Simulation summary

According to r²SCAN, Sc₅As₂ (C2/c) has a logarithmic derivative of the magnetic moment with respect to volume of -6.73 and an inverse volume compressibility of 64.3 GPa.
At the r²SCAN level, Fe₂ScSi₂ (I4/mmm) shows a logarithmic derivative of the magnetic moment with respect to volume of 0.82 and an inverse volume compressibility of 132 GPa.
According to r²SCAN, RuMnCrV (F-43m) has a logarithmic derivative of the magnetic moment with respect to volume of 1.30 and an inverse volume compressibility of 164 GPa.
At the r²SCAN level, RhFe₃ (P4/mmm) shows a logarithmic derivative of the magnetic moment with respect to volume of 0.36 and an inverse volume compressibility of 201 GPa.